Simulation summary

Formula & Space group & Case & Theory & Remark & Result \\
\hline
Fr$_{2}$AgScBr$_{6}$ & Fm$\bar{3}$m & - & r2SCAN+rVV10 & - & theoretical direct band gap deformation potential ∂E$_{g}$,dir/∂ln V 1.07 eV; hydrostatic bulk modulus 29.5 GPa \\
CsScS$_{2}$ & P6$_{3}$/mmc & - & DFT-PBEsol & - & lowest Γ-point phonon frequency excluding acoustic modes (imaginary reported as negative) 50.25 1/cm; average electronic part of the relative permittivity 6.154; n$_{∞}$ (orientational average) 2.481; optical birefringence (extraordinary minus ordinary) -0.220 \\
Mn$_{6}$(P$_{3}$O$_{10}$)(P$_{2}$O$_{7}$)$_{2}$ & P2$_{1}$/m & - & r2SCAN+U & - & mean atomic volume 12.0 A^3/atom \\
a-Sn$_{15.1}$In$_{8.5}$Zn$_{8.5}$Al$_{6.6}$O$_{61.3}$ & - & - & r2SCAN+rVV10 & a learned potential made the glass; this method failed its lab check; its conductivities tend to be low & κ$_{AF}$(600 K) 0.889 W/m-K \\
MgNiCuSn & F$\bar{4}$3m & - & hybrid DFT (HSE06) & - & mean atomic volume 15.1 A^3/atom \\
ScV$_{3}$O$_{6}$ & P1 & - & r2SCAN+U & - & theoretical density 4.64 g cm⁻³; decomposition energy (negative if stable) 24 meV atom⁻¹ \\
Y2AgCuO4 & P-6m2 & - & DFT (r2SCAN) & without LO-TO splitting & top zone-centre optical mode 708 1/cm \\
Tl$_{2}$PaI$_{4}$Br$_{2}$ & C2/m & - & hybrid DFT (HSE06) & - & theoretical minimum vertical gap between the valence and conduction bands 2.94 eV \\
Ca$_{2}$PN$_{3}$ & Cmce & - & DFT (r2SCAN) & - & per-atom electron population of the occupied P(3p) states 1.3; P 3p-band center vs. VBM (occupied states) -6.04 eV; per-atom electron population of the occupied N(2p) states 4.6; N 2p-band center vs. VBM (occupied states) -2.64 eV \\
Zn$_{2}$SiTe$_{4}$ & P$\bar{4}$2m & - & r2SCAN + spin-orbit coupling & - & r2SCAN gap with SOC 0.00 eV \\
HfBeBi & Cmcm & - & r2SCAN+rVV10 & - & G 31 GPa; Young's modulus 77 GPa \\
TiRh$_{2}$Al & P4/mmm & - & DFT-PBEsol & - & lowest Γ-point phonon frequency excluding acoustic modes (imaginary reported as negative) 136.4 1/cm \\
Sr2Sb2O7 & Imma & - & DFT (r2SCAN) & - & mean Bader effective charge Q$_{B}$ of Sr 1.64 e; mean Bader effective charge Q$_{B}$ of Sb 3.09 e; mean Bader effective charge Q$_{B}$ of O -1.35 e \\
ZnGa$_{2}$HfS$_{6}$ & P$\bar{1}$ & - & r2SCAN+rVV10 & - & heat of formation -1.12 eV atom⁻¹ \\
KLi$_{6}$TaO$_{6}$ & R$\bar{3}$m & - & hybrid DFT (HSE06) & - & theoretical energy gap 6.19 eV \\
Co2Fe3 & C2/m & -2.4% biaxial strain in the (001) plane & N12 & - & magnetization M 2.14 μB/atom \\